tetragonal TiTaO₄ [No. 109] by PET-OMat-S (machine-learned potential) -> cell volume (24 atoms) 275.9 Å³
tetragonal BeAl₂SiO₆ [No. 141] by r2SCAN meta-GGA -> cell volume 680.0 Å³, number of atoms in the cell 80
trigonal Mg₆Ni₂Ag [No. 164] by r2SCAN meta-GGA -> cell volume (9 atoms) 154.3 Å³
tetragonal barium zirconate [No. 140] by PET-OMat-S (machine-learned potential) (remark: doubtful) -> cell volume 303.8 Å³, number of formula units Z 4
orthorhombic RuNb₂O₅ [No. 63] by r2SCAN meta-GGA -> cell volume (32 atoms) 389.8 Å³
orthorhombic potassium chromite [No. 63] by r²SCAN+rVV10 -> cell volume 257.8 Å³, number of atoms in the cell 16
tetragonal MnHg₃Se₄ [No. 111] by MACE-MPA-0 (machine-learned potential) -> cell volume (8 atoms) 237.2 Å³, volume per atom 29.65 Å³
WMoSe4 [P-6m2] by r²SCAN+D3(BJ)-ATM -> cell volume 124.7 Å³, number of atoms in the cell 6, volume per atom 20.79 Å³
monoclinic zinc orthostannate [No. 12] by DFT (PBEsol) -> cell volume (14 atoms) 175.7 Å³
rhombohedral Li₂NaInCl₆ [No. 146] by DFT (PBEsol) -> cell volume (hexagonal axes) 649.8 Å³, number of atoms in the cell 30, volume per atom 21.66 Å³
orthorhombic Be₂PN₃ [No. 36] by MACE-MPA-0 (machine-learned potential) -> cell volume 190.0 Å³, number of atoms in the cell 24, volume per atom 7.917 Å³
monoclinic TiPtGe [No. 11] by r2SCAN meta-GGA -> cell volume 93.33 Å³, number of atoms in the cell 6
B2 WMo by PW91 -> cell volume 32.10 Å³, number of atoms in the cell 2, volume per atom 16.05 Å³
orthorhombic Zr₂CuGe₄ [No. 63] by r²SCAN+rVV10 -> cell volume (Z = 4) 477.4 Å³
rhombohedral GaGePb [No. 166] by r2SCAN meta-GGA -> cell volume (hexagonal axes, Z = 6) 504.4 Å³, volume per atom 28.02 Å³
monoclinic thorium tritelluride [No. 11] by HSE06+D3 -> cell volume (8 atoms) 263.7 Å³